Calculated properties

K3NaCe3S8 (space group R-3m) / r²SCAN+rVV10 / volume per atom 27.8 Å^3/atom
ZrTiMn2Co2Ga2 (space group P-4m2), SL with (m, n) = (1, 1) / mBEEF (remark: doubtful) / net magnetization 1.01 Bohr magnetons per atom
NaP4N7 (space group C2/c) / r²SCAN / Na-projected mean phonon frequency 169 cm⁻¹ / P-projected mean phonon frequency 586 cm⁻¹ / N-projected mean phonon frequency 670 cm⁻¹
MoRh2 (space group I4/mmm) / GGA-PBEsol / θ_D from the mean sound velocity 471.2 K
hafnium aluminum oxynitride glass (Al/(Hf+Al) = 0.37, N/(N+O) = 0.47) / r²SCAN (remark: a learned potential made the glass) / total dielectric constant (electronic + ionic) 18.654
Cu4(SO4)Te (space group P1) / r²SCAN+rVV10 (remark: the magnetic order is undecided) / net magnetization 0.05 Bohr magnetons per atom
Li4SrYb2P4 (space group Immm) / r²SCAN / mean Li Bader volume 3.5 Å3 / mean Sr Bader volume 19.1 Å3 / mean Yb Bader volume 16.9 Å3 / mean P Bader volume 33.6 Å3
CaRhGa4 (space group Pmma) / r²SCAN / principal component of the electric field gradient at the calcium site -1.99 ×10²¹ V/m² / asymmetry parameter of the electric field gradient at Ca 0.91 / Ca quadrupolar coupling constant C_Q (absolute value) 1.97 MHz / highest-frequency Ca NQR line 0.384 MHz / principal component of the electric field gradient at the rhodium site 0.79 ×10²¹ V/m² / asymmetry parameter of the electric field gradient at Rh 0.08
Co6O5F7 (space group P1) / r²SCAN+U / effective hole mass along a direction tilted 2° from the c axis 2.6 m_0 / hole mass 6° off the bc-plane normal 6.6 m_0 / hole effective mass at 10° from the normal to the ac plane 13 m_0
YScSe3 (space group C2/m), Co incorporated on the Sc sublattice (Co_Sc), at (0, 0, 0) on Wyckoff site 2a, growth optimized to form this defect / r²SCAN+rVV10 with HSE06 band edges / formation energy at the VBM for charge state +2 1.88 eV / formation energy at the VBM for charge state +1 1.38 eV / formation energy at the VBM for charge state 0 1.21 eV / formation energy at the VBM for charge state -1 1.77 eV / formation energy at the VBM for charge state -2 3.18 eV
α-Zn3P2 / r²SCAN / compression modulus 74 GPa
Nb2VO7 (space group P2_1) / r²SCAN+U+rVV10 / volume per atom 11.6 Å^3/atom
C13H15NO4 (space group P-1) / r²SCAN with spin–orbit coupling / r2SCAN band gap with spin-orbit coupling 3.01 eV
Nb3Ru6AlNi2 (space group Immm) / GGA-PBEsol / volume per atom 13.9 Å^3/atom
ordered Hg0.25Zn0.75Se (space group P-43m) / PET-OMat-S (machine-learned potential) (remark: without LO-TO splitting) / highest optical phonon frequency at Γ 194 cm⁻¹
Nd2TiO5 (space group Pnma), at T = 300 K / r²SCAN / Λ_median of heat-carrying phonons 60 nm / median phonon group velocity (heat-carrying modes) 3.0 km s⁻¹ / median τ_ph (heat carriers) 17 ps
As4Te3 (space group R-3m) / r²SCAN+rVV10 / nearest-neighbour As–As distance 2.61 Å / shortest As–Te bond length 2.81 Å
ilmenite AgSbO3 (space group R-3) / r²SCAN / mean longitudinal optical phonon energy 47 meV
BaAgSeF (space group P4/nmm), vacancy on the F sublattice (V_F) / DD-RSH-CAM / donor level (+1/0) above E_v 2.59 eV / donor level (+1/0) below E_c 0.43 eV
Sc2HfZr4 (space group R3m) / r²SCAN / Bader partial charge averaged over Sc sites 0.99 e / Bader partial charge averaged over Hf sites -0.17 e / Bader partial charge averaged over Zr sites -0.41 e
half-Heusler LuNiSb (space group F-43m), holes / HSE06 with spin–orbit coupling / (PF/τ)_max (300 K, abs(S) ≥ 100 μV/K) 5.9 ×10¹⁰ W/(m K² s)
Ca3Ni2In3 (space group P-62m), (20-21) surface, no spin / r²SCAN / surface energy σ 0.78 J/m2
Eu2SiO3Cl2 (space group I4/m) / r²SCAN and HSE06 / ε_∞ 3.15 / ionic dielectric constant ε_ion 6.13 / index of refraction (n) 1.78 / birefringence Δn 0.041 / reflectivity below the band gap 0.078 / high-frequency polarizability α_∞ 14.7 Å³ per formula unit
Mg3In (space group P6_3/mmc) / r²SCAN / vibrational free energy at 50 K 28 meV/atom / vibrational free energy at 100 K 24 meV/atom / vibrational free energy at 200 K 4 meV/atom / vibrational free energy at 298 K -27 meV/atom / vibrational free energy at 600 K -167 meV/atom / vibrational free energy at 1000 K -411 meV/atom